With BLYP, we obtain for tetragonal MgSr2Ba [P4/mmm, no. 123] a cell volume V of 200.6 Å³ and a number of atoms in the cell of 4.

With GGA-PBE, we obtain for WMo [P4/mmm] a volume of the conventional unit cell (6 atoms) of 95.90 Å³.

Calculations on BiSn [Fm-3m] with vdW-DF-C09 yield a volume of the unit cell of 250.4 Å³ and a number of atoms in the cell of 8.

With GGA-PBE, we obtain for monoclinic MoHfO5 [Pm, no. 6] a unit-cell volume (7 atoms) of 97.48 Å³.